IrNiCu (P3m1)
functional: r²SCAN
unit cell volume (3 atoms): 37.27 Å³

Nb5W2 (I4/mmm)
functional: r²SCAN
cell volume V: 242.1 Å³
number of formula units Z: 2

ThGa (Pm-3m)
functional: r²SCAN
volume of the unit cell (2 atoms): 50.55 Å³

In2Sb2S3Te3 (P2/m)
functional: r²SCAN+D3(BJ)
unit cell volume: 274.1 Å³
number of formula units Z: 1

Cs4Au2Te (I-42d)
functional: r²SCAN
volume of the conventional unit cell: 1332 Å³
number of atoms in the cell: 28
volume per atom: 47.56 Å³

epsilon carbide (Fe3C)
functional: r²SCAN
volume of the unit cell: 81.36 Å³
number of formula units Z: 2

Fe2SiSe4 (I-42m)
functional: r²SCAN
volume of the conventional unit cell: 364.7 Å³
number of atoms in the cell: 14
volume per atom: 26.05 Å³

Ta4WMo3N8 (C2/m)
functional: GGA-PBEsol
cell volume V: 327.4 Å³
number of formula units Z: 2